Formula & Space group & Case & Functional & Result \\
\hline
La2Pd4AlGe3 & P-4m2 & - & r²SCAN & bandwidth of hyperbolic dispersion 0.00 eV; mean interband ε″ (800–2500 nm) 31 \\
CoSi(BO3)2 & R-3 & at 600 K & r²SCAN+U & lattice thermal conductivity (κ$_{l}$) along [100] 11 W/m-K; lattice thermal conductivity κ$_{l}$ in the b direction 11 W/m-K; lattice thermal conductivity along the c axis 7.3 W/m-K \\
Hg2BiSbO6 & R-3 & - & r²SCAN & volume 14.1 A^3/atom \\
monoclinic P$_{2}$Rh$_{3}$Sr & C2/m, monoclinic & - & r²SCAN & E$_{form}$ -0.93 eV atom⁻¹ \\
cubic Fe$_{4}$ScTi(111) & F$\bar{4}$3m, cubic & outermost layer Fe, subsurface Ti & r²SCAN & work function Φ 3.63 eV \\
hexagonal PbZr$_{3}$ & P6$_{3}$/mmc, hexagonal & lattice parameters set to Zr$_{3}$Ga values & GGA-PBEsol & near-Fermi-level density of states (DOS, window half-width ≈ 0.2 eV) 0.744 states/eV per atom \\
triclinic Au$_{2}$BaF$_{12}$ & P1, triclinic & - & r²SCAN+rVV10 & bulk/shear modulus ratio 2.70; longitudinal speed of sound 2.33 km s⁻¹; shear wave velocity 1.16 km s⁻¹; average sound velocity 1.30 km s⁻¹; Debye temp. 157 K; minimum lattice contribution to the thermal conductivity 0.43 W/m-K \\
tetragonal Ba$_{3}$SnTe$_{4}$ & P4/mmm, tetragonal & - & r²SCAN+rVV10 & rigidity modulus 18.6 GPa; modulus of elasticity in tension 47.3 GPa; negative ratio of transverse to axial strain 0.27; D$_{calc}$ 5.32 g/cm^3; modulus of hydrostatic compression 34.4 GPa; elastic anisotropy index Aᵁ 2.3 \\
monoclinic BiInS$_{3}$ & P2$_{1}$/m, monoclinic & - & r²SCAN+rVV10 shifted to the HSE06 gap & calculated onset energy in excess of the band gap E$_{g}$ 0.39 eV; direct absorption edge (α = 10 μm⁻¹) 2.70 eV; direct absorption coefficient at 589 nm 0.00 per μm; η$_{max}$ of an ideal 0.5 μm thick solar cell (direct transitions only) 13.5 % \\
monoclinic La$_{4}$PS$_{2}$Se & P2/m, monoclinic & - & r²SCAN+rVV10 & E$_{form}$ -2.29 eV atom⁻¹ \\
tetragonal CuH$_{4}$I$_{2}$O$_{4}$Pb$_{2}$ & P4mm, tetragonal & - & r²SCAN & volume 17.6 A^3/atom \\
double perovskite Ba$_{2}$LiO$_{6}$Re & - & - & r²SCAN & Li-site V$_{zz}$ 0.00 ×10²¹ V/m²; Ba-site V$_{zz}$ 0.00 ×10²¹ V/m²; Re-site V$_{zz}$ 0.00 ×10²¹ V/m²; O-site V$_{zz}$ 0.99 ×10²¹ V/m²; electric field gradient asymmetry η at the oxygen nucleus 0.00; size of the O NMR quadrupolar coupling C$_{Q}$ 0.611 MHz \\
cubic LaPd$_{3}$Se$_{4}$ & Pm$\bar{3}$n, cubic & - & r²SCAN & plasma energy 2.38 eV; rms Fermi velocity ⟨v_F²⟩^(1/2) 3.26 ×10⁵ m/s; ρλ 32.3 ×10⁻¹⁶ Ω m² \\
monoclinic As$_{3}$GeInZn & Cm, monoclinic & T = 600 K & r²SCAN+rVV10 & third- to second-order force ratio F$_{3}$/F$_{2}$ in percent at classical thermal displacements 25; 4ph percentage of the scattering rate of heat-carrying modes 19; wave-like tunneling share of κ$_{L}$ in percent 2 \\
YMnInS3 & Pnma, orthorhombic & - & r²SCAN & avg. Bader charge (Y) 2.03 e; avg. Bader charge (Mn) 1.14 e; avg. Bader charge (In) 0.65 e; avg. Bader charge (S) -1.27 e \\
triclinic C$_{14}$H$_{4}$Se$_{12}$ & P$\bar{1}$, triclinic & - & evGW0@PBEsol & calculated energy band gap 2.21 eV \\